1. AlMnSi (space group P4/nmm), double counting: fixed, bands: r2scan, kelvin: 600: r²SCAN+DMFT at 600 K with a fixed double counting magnetic ions' share of the states at the poorer edge of the gap by DMFT, taken as 0 if there is no gap or a wide band sets it 0.00 %
2. A-site-ordered perovskite Co2LaBaO6 (space group P4/mmm), double counting: following, bands: r2scan, kelvin: 600: r²SCAN+DMFT at 600 K magnetic ions' share of the states at the poorer edge of the gap by DMFT, taken as 0 if there is no gap or a wide band sets it 0.00 %
3. MnMgO2 (space group R-3m), double counting: following, bands: pbesol, kelvin: 600: PBEsol+DMFT at 600 K magnetic ions' share of the states at the poorer edge of the gap by DMFT, taken as 0 if there is no gap or a wide band sets it 0.00 %
4. CrV8Hf3 (space group P3m1): r²SCAN+DMFT at 600 K with a fixed double counting magnetic ions' share of the states at the poorer edge of the gap by DMFT, taken as 0 if there is no gap or a wide band sets it 0.00 %
5. Fe6Hf7Ge6H8 (space group I4/mmm), double counting: fixed, bands: r2scan, kelvin: 600: r²SCAN+DMFT at 600 K with a fixed double counting magnetic ions' share of the states at the poorer edge of the gap by DMFT, taken as 0 if there is no gap or a wide band sets it 0.00 %
6. MnS2 (space group P42/nmc), double counting: fixed, bands: r2scan, kelvin: 600: r²SCAN+DMFT at 600 K with a fixed double counting magnetic ions' share of the states at the poorer edge of the gap by DMFT, taken as 0 if there is no gap or a wide band sets it 0.00 %
7. Mn5Co3 (space group Cmmm), double counting: fixed, kelvin: 600: r²SCAN+DMFT at 600 K with a fixed double counting magnetic ions' share of the states at the poorer edge of the gap by DMFT, taken as 0 if there is no gap or a wide band sets it 0.00 %
8. Ga2IrO6 (space group Pnnm): PBEsol+DMFT at 600 K magnetic ions' share of the states at the poorer edge of the gap by DMFT, taken as 0 if there is no gap or a wide band sets it 0.00 %
9. AlMn2C (space group R-3m), double counting: fixed, bands: r2scan, kelvin: 300: r²SCAN+DMFT at 300 K with a fixed double counting magnetic ions' share of the states at the poorer edge of the gap by DMFT, taken as 0 if there is no gap or a wide band sets it 0.00 %
10. Sn3Rh3Fe2Ti3 (space group P3m1), double counting: fixed, bands: r2scan, kelvin: 600: r²SCAN+DMFT at 600 K with a fixed double counting magnetic ions' share of the states at the poorer edge of the gap by DMFT, taken as 0 if there is no gap or a wide band sets it 0.00 %
11. CdMoZr2 (space group Fm-3m), double counting: fixed, bands: pbesol, kelvin: 600: PBEsol+DMFT at 600 K with a fixed double counting magnetic ions' share of the states at the poorer edge of the gap by DMFT, taken as 0 if there is no gap or a wide band sets it 0.00 %
12. CoFe3N4 (space group P-43m), j: 1.1, double counting: following, bands: r2scan, kelvin: 600: r²SCAN+DMFT at 600 K with J = 1.1 eV magnetic ions' share of the states at the poorer edge of the gap by DMFT, taken as 0 if there is no gap or a wide band sets it 0.00 %
13. ordered FeGe0.2Si0.8 (space group R-3m), u: 7.3, double counting: fixed, bands: pbesol, kelvin: 600: PBEsol+DMFT at 600 K with U = 7.3 eV and a fixed double counting magnetic ions' share of the states at the poorer edge of the gap by DMFT, taken as 0 if there is no gap or a wide band sets it 0.00 %
14. AlGa2Co (space group Cmcm): PBEsol+DMFT at 600 K with a fixed double counting magnetic ions' share of the states at the poorer edge of the gap by DMFT, taken as 0 if there is no gap or a wide band sets it 0.00 %
15. BaNiN (space group Pnma): PBEsol+DMFT at 600 K with a fixed double counting magnetic ions' share of the states at the poorer edge of the gap by DMFT, taken as 0 if there is no gap or a wide band sets it 0.00 %
16. MnTc3Re3B3 (space group P6_3mc), double counting: fixed, kelvin: 600: PBEsol+DMFT at 600 K with a fixed double counting magnetic ions' share of the states at the poorer edge of the gap by DMFT, taken as 0 if there is no gap or a wide band sets it 0.00 %